First-principles data

Within SevenNet-l3i5 (machine-learned potential), Nb₂RhTa₃ [P4/mmm] is found to have a frequency of the lowest Γ-point optical mode (negative values denote imaginary frequencies) of 65.84 1/cm.
Y2Ir2Ag [Immm] was studied in PET-OMat-S (machine-learned potential), where its frequency of the lowest Γ-point optical mode (negative values denote imaginary frequencies) equals 76.65 1/cm.
SrMgAg5 [I-4m2] was studied in hybrid DFT (HSE06), where its frequency of the lowest Γ-point optical mode (negative values denote imaginary frequencies) equals 61.73 1/cm.
Within DFT (PBEsol), SrYZn2Si2 [P-3m1] is found to have a frequency of the lowest Γ-point optical mode (negative values denote imaginary frequencies) of 100.3 1/cm, a ρph(300 K) in the ab plane of 31.61 micro-ohm cm, a phonon contribution to the c-axis resistivity at 300 K of 205.9 micro-ohm cm, a λe-ph of 0.323 and a conduction-electron mean free path at 300 K of 5.185 nm.